Calculated properties

1. NaTbS<sub>2</sub> (R-3m), at 600 K: r2SCAN cubic-to-harmonic force ratio in percent at classical thermal displacements 28, % of heat-carrying phonon scattering from 4ph processes 17, percentage of κ<sub>lat</sub> carried by phonon coherences 7
2. Hf<sub>2</sub>(CN<sub>2</sub>)N<sub>2</sub> (P-3m1), vacant hafnium site: r²SCAN with HSE06 band edges ZPL (e⁻ capture at q = +2) 1.80 eV, lattice relaxation energy for electron capture by the +2 charge state 1.13 eV, average phonon energy ⟨ħω⟩ for electron trapping at a defect of charge +2 94 meV, classical barrier for electron capture by multiphonon emission at a center of charge +2 0.10 eV
3. Na<sub>2</sub>PbPa<sub>2</sub>O<sub>7</sub> (Imm2): r2SCAN electron effective mass m<sub>n</sub>* (density of states) 15 m0, N<sub>c</sub> at room temperature 1.4e+21 cm^-3, gap to the next-higher conduction band 0.00 eV, effective mass (holes) 1.4 m0, density-of-states mass m<sub>d</sub>* for holes 4.1 m0, valence-band effective DOS at room temperature 2.1e+20 cm^-3
4. Mg<sub>2</sub>HgZnS<sub>4</sub> (R3m): PET-MAD-S 1.6+D3(BJ) (machine-learned potential) lowest zone-center optical phonon frequency (negative if imaginary) 24.69 cm⁻¹
5. Sc<sub>2</sub>N (Fd-3m): r2SCAN shear modulus μ 66 GPa, modulus of elasticity in tension 165 GPa
6. CaSb<sub>2</sub>F<sub>12</sub> (P-1): r²SCAN+rVV10 electron affinity E<sub>EA</sub> of the free-standing monolayer 5.07 eV, monolayer thickness between outermost atomic centers 7.53 angstrom, bulk interlayer spacing 8.22 angstrom, closest interlayer contact distance 2.80 angstrom
7. NiSeO<sub>2</sub> (P1): r²SCAN+U antiferromagnetic ordering temperature 28 K, mean-field ordering temperature 110 K, Curie–Weiss temperature -124 K, width of the magnon spectrum 24 meV, maximum magnon velocity v<sub>max</sub> 8.2 km s⁻¹, spin-wave velocity along the slowest direction 1.9 km s⁻¹
8. LiZn<sub>2</sub>F<sub>5</sub> (Cmcm): r²SCAN with spin–orbit coupling valence-band spin splitting 0.00 meV, valence-band spin-splitting coefficient α 0.00 eV Å, conduction-band spin splitting 0.00 meV, spin-splitting parameter α of the conduction band 0.00 eV Å
9. Sr2Fe2OSe2F2 (I4/mmm), (103) surface, ending in FeO over Se, from the bulk band edges: HSE06 E<sub>vac</sub> − E<sub>CBM</sub> 2.49 eV
10. Ba<sub>2</sub>ReO<sub>5</sub>(OH) (Cm): r2SCAN m<sub>e</sub>* 1.80 m0
11. glassy ZnO–In<sub>2</sub>O<sub>3</sub>–SnO<sub>2</sub> (45.5 mol% ZnO, 19.8 mol% In<sub>2</sub>O<sub>3</sub>, 34.7 mol% SnO<sub>2</sub>): r²SCAN with HSE06's shift (remark: a learned potential made the glass) index of refraction at 633 nm 2.122
12. NiCoSeS3 (P21), double counting: fixed, bands: r2scan, kelvin: 600: r²SCAN+DMFT at 600 K with a fixed double counting, paramagnetic calculated paramagnetic-phase band gap from dynamical mean-field theory 0.0 eV, largest long-lived local moment of the paramagnet along a single axis from dynamical mean-field theory 0.60 μ_B
13. AcAu<sub>3</sub>Si (I4mm): r2SCAN plasma energy ħω_p 4.69 eV, rms band velocity at the Fermi level 6.52 ×10⁵ m/s, product of resistivity and mean free path 16.1 ×10⁻¹⁶ Ω m², minimum plasma frequency 4.57 eV, largest principal plasma frequency 4.92 eV, ρλ along the most favorable axis 15.9 ×10⁻¹⁶ Ω m²
14. CaY<sub>7</sub> (Fm-3m): r2SCAN K<sub>0</sub> 36 GPa
15. ZrTi<sub>2</sub>Te<sub>4</sub> (C2/m): r²SCAN+rVV10 average volume per atom 25.7 Å3/atom
16. CsRbAuAs (P21/m): r²SCAN+rVV10 formation energy relative to the convex hull 1 meV per atom, energy of cohesion 2.72 eV atom⁻¹, volumetric mass density 6.04 g/cc, ΔE<sub>f</sub> with SOC -0.597 eV atom⁻¹